1. MgSi2O5 [Cmcm]: HSE06 unit cell volume (32 atoms) 302.3 Å³
2. LuCsO2 [R-3m]: PBEsol unit cell volume (hexagonal axes) 207.9 Å³, number of atoms in the cell 12
3. Ra2ZnP2 [Ibam]: r²SCAN+rVV10 unit cell volume (Z = 4) 604.6 Å³
4. TiCaSe2 [R-3m]: r2SCAN unit cell volume (hexagonal axes) 269.4 Å³, number of formula units Z 3
5. Cd15AlGe15BiAs32 [P1]: HSEsol unit cell volume (Z = 1) 1600 Å³, volume per atom 25.00 Å³
6. half-Heusler SnCoTi: r²SCANh unit cell volume 211.8 Å³, number of atoms in the cell 12, volume per atom 17.65 Å³
7. LiZrRuP [F-43m]: r2SCAN unit cell volume (16 atoms) 225.6 Å³
8. FeNa2O3 [C2/m]: r²SCAN+U unit cell volume 259.2 Å³, number of atoms in the cell 24
9. 1T-TiSe2 [P-3m1]: revPBE (remark: it relaxed far from the starting structure) unit cell volume (Z = 1) 100.6 Å³, volume per atom 33.52 Å³
10. SrCaYRuO6 [P21]: r2SCAN unit cell volume (Z = 2) 264.4 Å³
11. In2CuSbSe2 [I-4m2]: HISS unit cell volume 331.8 Å³, number of atoms in the cell 12
12. NiKSi2O6 [C2/c]: PBE+U unit cell volume 479.6 Å³, number of atoms in the cell 40